Simulation summary

We ran HSE06 hybrid DFT on BaCa2Al (P4/mmm, no. 123) and found that its volume of the unit cell (Z = 1) is 154.9 Å³.
We ran PET-OMAD-S (machine-learned potential) on Hf2TaC3 (Immm) and found that its cell volume V is 140.7 Å³, its number of atoms in the cell is 12 and its volume per atom is 11.73 Å³.
When SrRu2Ge2 (I4/mmm, no. 139) is calculated with r2SCAN meta-GGA, the unit cell volume is 192.7 Å³, the number of atoms in the cell is 10 and the volume per atom is 19.27 Å³.
When Hg4SSe2Te (P4/mmm, no. 123) is calculated with BLYP, the conventional cell volume is 217.1 Å³, the number of formula units Z is 1 and the volume per atom is 27.14 Å³.